Calculated properties

1. Ba4Sr4Y4Al3SiO17N2F in No. 6: r2SCAN meta-GGA cell volume V (Z = 2) 1014 Å³
2. Ti2CuAg3 in P-6m2: SevenNet-l3i5 (machine-learned potential) cell volume V 98.11 Å³, number of formula units Z 1
3. Sn(OH)Cl (tin(II) hydroxychloride) in No. 12: r2SCAN+rVV10 cell volume V (Z = 4) 273.3 Å³
4. PbSc2ZrO6 in No. 155: r2SCAN meta-GGA cell volume V (hexagonal axes) 384.8 Å³, number of atoms in the cell 30
5. LiY2Sn6 in No. 65: r2SCAN meta-GGA cell volume V 448.6 Å³, number of atoms in the cell 18, volume per atom 24.92 Å³
6. TiCr2Al in No. 225: r2SCAN meta-GGA cell volume V (16 atoms) 235.0 Å³
7. Ni3AgO in No. 221: r2SCAN meta-GGA cell volume V 56.75 Å³, number of atoms in the cell 5
8. La4PdC in No. 15: r2SCAN meta-GGA cell volume V 693.8 Å³, number of atoms in the cell 24, volume per atom 28.91 Å³
9. AgNbO3 (silver niobate) in No. 12: WC cell volume V (Z = 4) 310.6 Å³
10. Bi4O3(BO3)2 in P21/c: BLYP cell volume V 890.4 Å³, number of atoms in the cell 60
11. WGe in No. 187: PET-OMat-S (machine-learned potential) cell volume V (Z = 1) 31.86 Å³, volume per atom 15.93 Å³
12. CaY2GeO6 in No. 148: PET-OMat-S (machine-learned potential) cell volume V (hexagonal axes) 390.6 Å³, number of atoms in the cell 30, volume per atom 13.02 Å³
13. Na2Nb2Si3O12 in No. 198: r2SCAN meta-GGA cell volume V 1042 Å³, number of atoms in the cell 76, volume per atom 13.71 Å³
14. YGa12Al3P16 in No. 217: r2SCANh cell volume V (Z = 2) 1335 Å³
15. SrLaGaO4 (strontium lanthanum gallate) in No. 107: PET-OMat-S (machine-learned potential) cell volume V (14 atoms) 191.6 Å³, volume per atom 13.69 Å³
16. ZrPtS2Se2 in P-3m1: rVV10 cell volume V (Z = 1) 137.7 Å³
17. Tl-2212 (Tl-2212): r2SCAN+U cell volume V 462.0 Å³, number of formula units Z 2, volume per atom 15.40 Å³
18. InGa5P5Sb in No. 156: MACE-MPA-0 (machine-learned potential) cell volume V (12 atoms) 280.0 Å³, volume per atom 23.33 Å³
19. In2W2O5 in No. 14: r2SCAN+rVV10 cell volume V (36 atoms) 527.0 Å³, volume per atom 14.64 Å³
20. Ba2Y2O5 in No. 123: TM cell volume V (9 atoms) 161.0 Å³
21. NaLiS2 in No. 156: DFT (PBE) cell volume V 158.6 Å³, number of atoms in the cell 8
22. InAlPSb in Pmm2: PBEsol+D3(BJ) cell volume V (4 atoms) 104.3 Å³
23. SnSi3 in No. 1: GFN1-xTB (tight binding) (remark: doubtful: it relaxed to a cell whose proportions differ from the given one's by over 8%) cell volume V 155.8 Å³, number of formula units Z 2
24. ZrNb2C2 in No. 166: r2SCAN meta-GGA cell volume V (hexagonal axes) 205.7 Å³, number of formula units Z 3